* SrCs₂F₄ in I4/mmm, no. 139: SevenNet-l3i5 (machine-learned potential) elastic tensor component C44 9.74 GPa, Poisson's ratio ν_H in the Hill approximation 0.282, aggregate compressional wave velocity V_P 3.346 km/s, transverse sound velocity v_t of the polycrystalline aggregate 1.843 km/s, Debye temperature Θ_D from the average sound velocity 209.3 K